{"compound": "monoclinic Ag3ReCl7", "space_group": "Cm", "method": "r²SCAN+rVV10", "n(Ag 4d) per atom summed over filled states": 9.9, "DOS-weighted average of E − E_VBM over occupied Ag 4d states [eV]": -2.12, "n(Re 5d) per atom summed over filled states": 5.0, "DOS-weighted average of E − E_VBM over occupied Re 5d states [eV]": -3.15, "n(Cl 3p) per atom summed over filled states": 5.4, "DOS-weighted average of E − E_VBM over occupied Cl 3p states [eV]": -3.13}
{"compound": "monoclinic Ca2FeN2", "space_group": "C2/m", "method": "DFT (r2SCAN)", "n(Fe 3d) per atom summed over filled states": 6.4, "DOS-weighted average of E − E_VBM over occupied Fe 3d states [eV]": -3.06, "n(N 2p) per atom summed over filled states": 4.6, "DOS-weighted average of E − E_VBM over occupied N 2p states [eV]": -3.00}
{"compound": "TiCuP2", "space_group": "P4/nmm", "method": "DFT (r2SCAN)", "n(Ti 3d) per atom summed over filled states": 3.0, "centroid of the occupied Ti 3d PDOS (E_F = 0) [eV]": -3.00, "n(Cu 3d) per atom summed over filled states": 9.7, "centroid of the occupied Cu 3d PDOS (E_F = 0) [eV]": -4.08, "n(P 3p) per atom summed over filled states": 3.8, "centroid of the occupied P 3p PDOS (E_F = 0) [eV]": -4.84}
{"compound": "monoclinic Li4MgTeO6", "space_group": "C2", "method": "DFT (r2SCAN)", "n(Te 5s) per atom summed over filled states": 0.7, "DOS-weighted average of E − E_VBM over occupied Te 5s states [eV]": -8.60, "n(Te 5p) per atom summed over filled states": 1.3, "DOS-weighted average of E − E_VBM over occupied Te 5p states [eV]": -4.77, "n(O 2p) per atom summed over filled states": 5.2, "DOS-weighted average of E − E_VBM over occupied O 2p states [eV]": -1.84}
{"compound": "orthorhombic Pd8GaSn2", "space_group": "Immm", "method": "DFT (r2SCAN)", "n(Pd 4d) per atom summed over filled states": 9.4, "centroid of the occupied Pd 4d PDOS (E_F = 0) [eV]": -2.89, "n(Ga 4s) per atom summed over filled states": 1.2, "centroid of the occupied Ga 4s PDOS (E_F = 0) [eV]": -7.03, "n(Ga 4p) per atom summed over filled states": 2.1, "centroid of the occupied Ga 4p PDOS (E_F = 0) [eV]": -3.53}
{"compound": "monoclinic C10H10FeN12O2", "space_group": "P21/c", "method": "r²SCAN+rVV10", "n(Fe 3d) per atom summed over filled states": 6.5, "DOS-weighted average of E − E_VBM over occupied Fe 3d states [eV]": -0.78, "n(C 2p) per atom summed over filled states": 2.3, "DOS-weighted average of E − E_VBM over occupied C 2p states [eV]": -6.30, "n(O 2p) per atom summed over filled states": 5.0, "DOS-weighted average of E − E_VBM over occupied O 2p states [eV]": -5.93}
{"compound": "orthorhombic BaLaON", "space_group": "Pmc21", "method": "DFT (r2SCAN)", "n(O 2p) per atom summed over filled states": 5.0, "DOS-weighted average of E − E_VBM over occupied O 2p states [eV]": -2.66, "n(N 2p) per atom summed over filled states": 4.2, "DOS-weighted average of E − E_VBM over occupied N 2p states [eV]": -0.94}
{"compound": "tetragonal Sc2Ni2In", "space_group": "P4/mbm", "method": "DFT (r2SCAN)", "n(In 5p) per atom summed over filled states": 2.6, "centroid of the occupied In 5p PDOS (E_F = 0) [eV]": -2.65}
{"compound": "tetragonal Fr4AlSbCl12", "space_group": "P4/mmm", "method": "r²SCAN+rVV10", "n(Al 3p) per atom summed over filled states": 1.6, "n(Sb 5s) per atom summed over filled states": 1.3, "DOS-weighted average of E − E_VBM over occupied Sb 5s states [eV]": -11.36, "n(Sb 5p) per atom summed over filled states": 2.2, "n(Cl 3p) per atom summed over filled states": 5.5, "DOS-weighted average of E − E_VBM over occupied Cl 3p states [eV]": -1.94}
{"compound": "monoclinic Rb3CeY2S6", "space_group": "C2/m", "method": "r²SCAN+rVV10", "n(S 3p) per atom summed over filled states": 4.9, "DOS-weighted average of E − E_VBM over occupied S 3p states [eV]": -3.20}
{"compound": "Eu2AlH7", "space_group": "C2/c", "method": "DFT (r2SCAN)", "n(Eu 5d) per atom summed over filled states": 1.4, "DOS-weighted average of E − E_VBM over occupied Eu 5d states [eV]": -4.80, "n(Eu 4f) per atom summed over filled states": 6.9, "DOS-weighted average of E − E_VBM over occupied Eu 4f states [eV]": -0.29, "n(Al 3p) per atom summed over filled states": 1.8, "DOS-weighted average of E − E_VBM over occupied Al 3p states [eV]": -5.79}
{"compound": "tetragonal NbGa3", "space_group": "I4/mmm", "method": "DFT (r2SCAN)", "n(Nb 4d) per atom summed over filled states": 4.6, "centroid of the occupied Nb 4d PDOS (E_F = 0) [eV]": -2.66, "n(Ga 4s) per atom summed over filled states": 1.0, "centroid of the occupied Ga 4s PDOS (E_F = 0) [eV]": -7.13, "n(Ga 4p) per atom summed over filled states": 2.0, "centroid of the occupied Ga 4p PDOS (E_F = 0) [eV]": -4.49}
{"compound": "rhombohedral Mg4InGa2", "space_group": "R-3m", "method": "DFT (r2SCAN)", "n(Ga 4p) per atom summed over filled states": 3.4, "centroid of the occupied Ga 4p PDOS (E_F = 0) [eV]": -2.39}
{"compound": "monoclinic CrSb2Se4", "space_group": "C2/m", "method": "r²SCAN+rVV10", "n(Cr 3d) per atom summed over filled states": 4.8, "centroid of the occupied Cr 3d PDOS (E_F = 0) [eV]": -2.39, "n(Sb 5s) per atom summed over filled states": 1.9, "centroid of the occupied Sb 5s PDOS (E_F = 0) [eV]": -9.49, "n(Sb 5p) per atom summed over filled states": 2.5, "n(Se 4p) per atom summed over filled states": 4.5}
{"compound": "orthorhombic La3IrPd2", "space_group": "Cmmm", "method": "DFT (r2SCAN)", "n(Pd 4d) per atom summed over filled states": 9.3, "centroid of the occupied Pd 4d PDOS (E_F = 0) [eV]": -3.21}
{"compound": "monoclinic TlPb2NpBr8", "space_group": "P2/m", "method": "r²SCAN+U", "n(Np 6d) per atom summed over filled states": 1.7, "n(Np 5f) per atom summed over filled states": 4.2, "DOS-weighted average of E − E_VBM over occupied Np 5f states [eV]": -0.37, "n(Br 4p) per atom summed over filled states": 5.4, "DOS-weighted average of E − E_VBM over occupied Br 4p states [eV]": -2.27}